Task: estimate the PBEsol result for Sn3Cu3Au4Ni2 [P3m1, No. 156].
Answer: conventional cell volume (Z = 1) 195.7 Å³

Task: estimate the PBE result for chalcopyrite CdSiAs2 [I-42d].
Answer: conventional cell volume 394.4 Å³, number of atoms in the cell 16 and volume per atom 24.65 Å³

Task: estimate the HSE06 result for Ni2SiO4 [Pnma].
Answer: conventional cell volume 283.9 Å³ and number of atoms in the cell 28

Q: What does MACE-MPA-0 (machine-learned potential) give for LaAu2Zn2 [I4/mmm]?
A: The conventional cell volume (10 atoms) is 211.7 Å³.

Task: estimate the PBE+U result for rubidium cobalt trifluoride [P-3m1, No. 164].
Answer: conventional cell volume (Z = 6) 458.1 Å³

Task: estimate the LDA result for Pd2WTi3 [Cmmm, No. 65].
Answer: conventional cell volume 178.4 Å³ and number of formula units Z 2

Q: What does PBEsol give for half-Heusler ZnNiSb?
A: The conventional cell volume (12 atoms) is 200.6 Å³ and the volume per atom is 16.72 Å³.

Q: What does PBEsol give for Cd2Zn3HgS5Te [P1]?
A: The conventional cell volume (12 atoms) is 278.7 Å³.